Simulation summary

samarium(III) nitride (SmN) (Fm-3m) was studied in r²SCAN, where its Debye velocity v_D equals 4.05 km s⁻¹, its max. P-wave velocity V_P over all directions equals 6.14 km s⁻¹, its minimum sound velocity over all directions equals 3.59 km s⁻¹, its polycrystalline specific acoustic impedance ρv_L equals 51.1 MRayl and its κ_min (Cahill, 300 K) equals 1.01 W/mK.
Pd3Bi (Pmma) was studied in r²SCAN, where its ρ equals 12.69 g/cm3, its energy relative to the most stable decomposition products equals -2 meV/atom, its cohesive energy E_c equals 3.89 eV per atom and its D(E_F) equals 0.43 per eV per atom.